{"formula": "HfNi12Zn3", "sg": "P4/mmm", "xc": "r²SCAN", "net μ_spin (SOC) [μB per formula unit]": 4.38}
{"formula": "BaVC", "sg": "P4mm", "xc": "r²SCAN", "remark": "the magnetic order is undecided", "maximum magnetic moment on an individual atom [μB]": 0.09, "spontaneous magnetization [T]": 0.02, "absolute DOS spin polarization at E_F [%]": 18}
{"formula": "TiGeO4", "sg": "I-4m2", "case": "+2.4% biaxial strain in the (001) plane", "xc": "PBEsol", "lowest ω_opt(Γ) (< 0 if imaginary) [cm^-1]": 168.5, "κ_l,avg (300 K) [W/(m·K)]": 16.74, "c-axis κ_lat at room temperature [W/(m·K)]": 14.48}
{"formula": "K5H3S5O14", "sg": "C2/m", "xc": "r²SCAN+SOC", "valence-band spin splitting Δ_v [meV]": 0.00, "linear-in-k valence-band spin-splitting parameter [eV Å]": 0.00, "conduction-band spin splitting [meV]": 0.00, "spin-splitting strength α in the conduction band [eV Å]": 0.00}
{"formula": "chalcopyrite BeSnAs2", "sg": "I-42d", "case": "Be vacancy", "xc": "r²SCAN with HSE06 band edges", "no-phonon line energy for electron trapping by the defect in charge state -1 [eV]": 0.76, "relaxation energy for electron capture in charge state -1 [eV]": 0.18, "⟨ħω⟩ (e⁻ capture, initial q = -1) [meV]": 33, "lower bound on the Huang–Rhys factor S for electron capture in charge state -1": 5.3, "classical NMP barrier (e⁻ capture, initial charge state -1) [eV]": 0.49, "peak emission energy E_em for electron capture at charge -1 (if radiative) [eV]": 0.58}
{"formula": "In2SiSe3", "sg": "P-1", "xc": "r²SCAN+rVV10", "shear modulus μ [GPa]": 9.7, "Young's modulus (Y) [GPa]": 24.9, "Poisson ratio": 0.28, "density [g/cm3]": 4.96, "B [GPa]": 18.6, "universal anisotropy factor A_U": 1.1}
{"formula": "Heusler Co2MnSi", "case": "(110) facet", "xc": "r²SCAN", "work function [eV]": 4.71}
{"formula": "CHKN2", "sg": "P212121", "xc": "r²SCAN+rVV10", "dE_g/dP [meV/GPa]": 95.9, "calculated dE_g/d ln V [eV]": -2.71, "calculated a_V (lowest direct gap) [eV]": -2.71, "B [GPa]": 28.2}